We ran DFT-r2SCAN on the Al–Gd antisite pair in GdAlO3 perovskite [Pnma] (charge: 0) (remark: ends as another defect, in which an exchanged atom lies far from the site that it was given) and found that its total energy change on exchanging the positions of two nearby atoms is 5.52 eV.